When GdMnSi (P4/nmm, no. 129) is calculated with PBEsol+DMFT, the largest lasting moment of a d shell in the paramagnet is 1.923 μB and the largest instantaneous moment of a d shell is 2.609 μB.
When CaCo2Si2 (I4/mmm, no. 139) is calculated with PBEsol+DMFT, the largest lasting moment of a d shell in the paramagnet is 0.081 μB, the largest instantaneous moment of a d shell is 1.350 μB and the mass enhancement of the quasiparticles is 1.212.